Simulation summary

* monoclinic K2NpSnBr8 (space group P2/m, no. 10): r²SCAN+U magnetic moment 3.0 μB per formula unit
* trigonal Co4Sb2O7 (space group P3m1, no. 156): r²SCAN+U magnetic moment 0.00 μB per formula unit
* cubic PaZrTc2 (space group Fm-3m, no. 225): r2SCAN meta-GGA magnetic moment 0.00 μB per formula unit
* rhombohedral SnBi2 (space group R-3m, no. 166): r²SCAN+rVV10 magnetic moment 0.00 μB per formula unit
* Lu3ScO6 (space group R-3): DFT (PBEsol) magnetic moment 0.00 μB per formula unit
* PaPtZn (space group P63/mmc): r2SCAN meta-GGA (remark: the magnetic order is undecided) magnetic moment 0.94 μB per formula unit
* rhombohedral HgInO2 (space group R-3m, no. 166): r2SCAN meta-GGA magnetic moment 0.00 μB per formula unit
* monoclinic Fe5Ni4Si3 (space group C2/m, no. 12): r2SCAN meta-GGA (remark: another spin order may be lower) magnetic moment 12.16 μB per formula unit
* tetragonal CaMn2P2 (space group I4/mmm, no. 139): PBEsol+SOC (remark: other calculations of this phase find no net moment) magnetic moment 1.98 μB per formula unit
* monoclinic BaSn(AsO4)2 (space group C2/m, no. 12): HSE06 hybrid DFT magnetic moment 0.00 μB per formula unit
* rhombohedral Sr3Cr2O8 (space group R-3m, no. 166): HSE06 hybrid DFT magnetic moment 2.00 μB per formula unit
* orthorhombic CrRuTe3 (space group Pmn21, no. 31): r²SCAN+rVV10 (remark: the magnetic order is undecided) magnetic moment 4.0 μB per formula unit
* tetragonal Ta3Mo2Se2 (space group I4/mmm, no. 139): vdW-DF3-opt2 magnetic moment 0.00 μB per formula unit
* tetragonal Au3GeTe4 (space group I-42m, no. 121): r²SCAN+rVV10 magnetic moment 0.00 μB per formula unit
* BaCeYb2O5 (space group Cmc21): r²SCAN+U (remark: the magnetic order is undecided) magnetic moment 0.00 μB per formula unit
* rhombohedral Mn3TiO8 (space group R-3m, no. 166): r²SCAN+U+rVV10 magnetic moment 0.00 μB per formula unit
* FeAlRh2O6 (space group Cm): r²SCAN+U magnetic moment 0.00 μB per formula unit
* rhombohedral ZrCl (space group R-3m, no. 166): rev-vdW-DF2 magnetic moment 0.00 μB per formula unit
* tetragonal CoAg (space group P4mm, no. 99): DFT (PBE) (remark: another spin order may be lower) magnetic moment 1.62 μB per formula unit
* AlWO4 (space group C2/m): r²SCAN+rVV10 magnetic moment 0.00 μB per formula unit
* monoclinic Gd2Sc2BI5 (space group C2/m, no. 12): r²SCAN+rVV10 magnetic moment 0.00 μB per formula unit
* HfRuN2 (space group P4/mmm): DFT (PBE) magnetic moment 0.42 μB per formula unit
* rhombohedral Fe3IrSi4 (space group R3, no. 146): r2SCAN meta-GGA (remark: the magnetic order is undecided) magnetic moment 0.00 μB per formula unit
* tetragonal RbCdAs (space group P4/nmm, no. 129): r²SCAN+rVV10 magnetic moment 0.00 μB per formula unit